Crystal & Symmetry & System & Method & Result \\
\hline
Ba1 La1 Te3 Th1 & P3m1, trigonal & wavelength: 633, thickness: 10 & r2SCAN meta-GGA & b* component in CIE L*a*b* color space 13; C* (CIE L*C*h) 13; solar absorption efficiency of a flat surface 59 %; luminous transmittance in daylight (10 nm film) 66 %; spectral bandwidth of optical hyperbolicity 0.22 eV; ΔR between polarizations at 633 nm 1 points \\
Sr2Y6SbSe7 & Fm-3m & wavelength: 555, thickness: 200 & DFT (PBEsol) & b* component in CIE L*a*b* color space -12; C* (CIE L*C*h) 12; solar absorption efficiency of a flat surface 54 %; luminous transmittance in daylight (200 nm film) 3 %; spectral bandwidth of optical hyperbolicity 0.00 eV; ΔR between polarizations at 555 nm 0 points \\